Computed values

* Co₀.₂₅₄Ir₀.₇₄₆ in #225, random substitutional alloy: r²SCAN average magnitude of the local Ir spin moment (atomic spheres) 0.13 μB, average magnitude of the local Co spin moment (atomic spheres) 1.98 μB